Computed values

orthorhombic Re9Al8Si10 (Pmm2, #25) by r²SCAN -> total magnetic moment per atom 0.00 μB per atom
cubic Mg4Rh6PtAs6(111) (Im-3m, #229) by r²SCAN -> E_surf 1.08 J m⁻²
monoclinic KAgGe2H6 (Pm, #6) by GGA-PBEsol -> volume per atom 17.1 Å³/atom
CdSnAs2(100) [I-42d] with a CuGaO2(01-12) [R-3m] overlayer by r2SCAN+rVV10 with HSE06 band edges -> VBO (film relative to the substrate) -0.895 eV, CBO (film relative to the substrate) 1.35 eV
BaPbMnSe3 (Cmcm) by r²SCAN -> mean-field critical temperature 136 K, Curie-Weiss temperature θCW -169 K, magnon bandwidth 16 meV, maximum spin wave speed c_max 10 km s⁻¹, lowest magnon velocity 0.36 km s⁻¹
Mg2Cu (Fddd) by r²SCAN -> lattice constant a 5.221 Å, unit cell dimension b 8.960 Å, c-axis length 18.200 Å; vs measured: a = 5.29, c = 18.33 Å (on the paper's own axes)
a-Al0.5Ga0.5O1.09N0.27/Ge insulator-semiconductor interface by r2SCAN with hybrid band edges (remark: a learned potential made the glass; this method failed its lab check) -> conduction-band offset ΔEc (insulator relative to the semiconductor) 0.91 eV, valence-band offset ΔEv (hole barrier) 3.332 eV
monoclinic ordered Sr1.25Ca0.75Si (Pm, #6), n-type carriers by r2SCAN+SOC (remark: The undoped crystal's own electrons and holes change the coefficient by 10 μV/K or more up to 10¹⁹ per cm³ at 900 K, and the second set's often at heavier doping and lower temperature too. Those values hang on the gap, and on giving electrons and holes the same relaxation time. r2SCAN usually makes a gap too narrow. HSE06 gives these bands a gap of 0.84 eV) -> thermoelectric power at room temperature and a carrier density of 1e+18 cm⁻³ -357 μV/K, thermoelectric power at room temperature and a carrier density of 1e+19 cm⁻³ -172 μV/K, thermoelectric power at room temperature and a carrier density of 1e+20 cm⁻³ -51 μV/K, thermoelectric power at room temperature and a carrier density of 1e+21 cm⁻³ -37 μV/K